CsIBr2 (R-3m, no. 166); PBEsol+D4; C13 4.31 GPa; C33 34.24 GPa; C44 5.69 GPa; Poisson's ratio (Hill) 0.281; longitudinal sound velocity vl (polycrystalline) 2.151 km/s; polycrystalline transverse sound velocity 1.188 km/s
Ti2CN4 (P-3m1, no. 164); DFT (PBEsol); C13 134.9 GPa; C33 381.6 GPa; C44 12.42 GPa; Poisson's ratio (Hill) 0.429; longitudinal sound velocity vl (polycrystalline) 7.672 km/s; polycrystalline transverse sound velocity 2.710 km/s